{"formula": "Ag3PS4", "sg": "I-42m, tetragonal", "xc": "r2SCAN meta-GGA", "total magnetic moment per formula unit [Bohr magnetons]": 0.00}
{"formula": "Li4Co7O16 (lithium cobalt oxide)", "sg": "P2_1, monoclinic", "xc": "r2SCAN meta-GGA", "remark": "doubtful: two programs disagree under PBEsol; another spin order may be lower", "total magnetic moment per formula unit [Bohr magnetons]": 11.00}
{"formula": "Mn2CoSb (manganese cobalt antimonide)", "sg": "P4/nmm, tetragonal", "xc": "r2SCAN meta-GGA", "total magnetic moment per formula unit [Bohr magnetons]": 1.94}
{"formula": "Cs3ScO3 (cesium scandium oxide)", "sg": "C2/m, monoclinic", "xc": "r2SCAN meta-GGA", "total magnetic moment per formula unit [Bohr magnetons]": 0.00}
{"formula": "ZnScCrS4 (zinc scandium chromium sulfide)", "sg": "Imma, orthorhombic", "xc": "r2SCAN meta-GGA", "total magnetic moment per formula unit [Bohr magnetons]": 0.00}
{"formula": "Ba7Hf6TiO21 (barium hafnium titanium oxide)", "sg": "R-3, rhombohedral", "xc": "r2SCAN meta-GGA", "total magnetic moment per formula unit [Bohr magnetons]": 0.00}
{"formula": "SrCo2Ge2O7", "sg": "Cmcm, orthorhombic", "xc": "r2SCAN meta-GGA", "total magnetic moment per formula unit [Bohr magnetons]": 0.00}
{"formula": "BaPtI6 (barium platinum iodide)", "sg": "C2/c, monoclinic", "xc": "r²SCAN+rVV10", "total magnetic moment per formula unit [Bohr magnetons]": 0.00}
{"formula": "FeSN", "sg": "Pmn2_1, orthorhombic", "xc": "HSE06 hybrid DFT", "remark": "another spin order may be lower", "total magnetic moment per formula unit [Bohr magnetons]": 1.00}
{"formula": "Ni4MnRe4As2TeO28", "sg": "P312, trigonal", "xc": "r²SCAN+U+rVV10", "remark": "the magnetic order is undecided", "total magnetic moment per formula unit [Bohr magnetons]": 1.00}
{"formula": "Th3N4 (thorium nitride)", "sg": "R-3m, rhombohedral", "xc": "HSE06 hybrid DFT", "total magnetic moment per formula unit [Bohr magnetons]": 0.00}
{"formula": "Ti4CuO2 (titanium copper oxide)", "sg": "Cmcm, orthorhombic", "xc": "r2SCAN meta-GGA", "total magnetic moment per formula unit [Bohr magnetons]": 0.00}